Calculated properties

According to r²SCAN, NbRu2Au (space group P4/mmm) has an unscreened plasma energy of the conduction electrons of 5.42 eV, a lowest principal unscreened plasma frequency of 4.81 eV, a first (lowest) plasmon energy of 13.20 eV, a solar absorptance αs (opaque) of 35 %, a visible transmittance T_vis at a film thickness of 10 nm of 8 % and a hyperbolic bandwidth of 0.00 eV.